First-principles data

With PBE+U, we obtain for RbMn3As5O19 (Cm) (remark: another spin order may be lower) a net magnetic moment of 8.99 μB per formula unit.

With PBE+D3(BJ), we obtain for Nb$_{3}$VSe$_{4}$Te$_{4}$ (P3m1) (remark: another spin order may be lower) a net moment per formula unit of 0.82 μB.

With AM05, we obtain for Co$_{3}$Au$_{3}$Sn$_{2}$ (R$\bar{3}$m) (remark: another spin order may be lower) a magnetic moment of 3.77 μB per formula unit.

With rVV10, we obtain for CrMn$_{2}$GaN (P4/mmm) (remark: other calculations of this phase find no net moment) a total magnetic moment of 2.03 μB per formula unit.